First-principles data

HSE06 with spin-orbit coupling run on tantalum diantimonide (TaSb2) in C2/m finished: HSE06+SOC band gap = 0.00 eV
r2SCAN meta-GGA run on SmNi2As2 in P4/nmm finished: samarium 5d density of states at the Fermi energy per eV per samarium atom = 0.30, nickel 3d density of states at the Fermi energy per eV per nickel atom = 0.42, arsenic 4s density of states at the Fermi energy per eV per arsenic atom = 0.021, arsenic 4p density of states at the Fermi energy per eV per arsenic atom = 0.20
r2SCAN with spin–orbit coupling run on CdIn2GeAs4 in I-42m (remark: The undoped crystal's own electrons and holes change the coefficient by 10 μV/K or more up to 10¹⁸ per cm³ at 300 K, up to 10¹⁹ at 600 K and up to 10¹⁹ at 900 K, and the second set's often at heavier doping and lower temperature too. Those values, of which some even have their sign reversed, hang on the gap, and on giving electrons and holes the same relaxation time. r2SCAN usually makes a gap too narrow. HSE06 gives these bands a gap of 0.44 eV) finished: Sa (undoped, 300 K) = -148 uV/K, Sa (undoped, 600 K) = -99 uV/K, Sa (undoped, 900 K) = -82 uV/K, Seebeck coefficient along c at zero doping and T = 300 K = -141 uV/K, Seebeck coefficient along c at zero doping and T = 600 K = -96 uV/K, Seebeck coefficient along c at zero doping and T = 900 K = -76 uV/K
DFT (PBEsol) run on HfNb7C6Si2 in P3m1, W substituting for Nb (site 5 of 7), 14.3% W finished: DOS within ~0.4 eV of EF = 0.380 states/eV per atom
r2SCAN+rVV10 run on RbSrBr3 in R-3 finished: in-plane (ab) hole effective mass = 8.3 m0, hole effective mass along the c axis = 6.3 m0
r2SCAN meta-GGA run on Ca5Sn3 in P63/mcm finished: real part of the dielectric function at 633 nm = 4.8, optical dielectric constant (imaginary part, 633 nm) = 17
r2SCAN meta-GGA run on Rb2Y2BiO6 in C2/m finished: energy above the hull (EAH) = 97 meV per atom, crystal binding energy relative to isolated atoms = 5.08 eV per atom, theoretical density = 5.26 g cm⁻³, formation energy E_f calculated with spin–orbit coupling (SOC) = -2.394 eV per atom
HSE06 hybrid DFT run on ZnSc(PO4)(SO4) in I-4m2 finished: calculated bandgap = 6.44 eV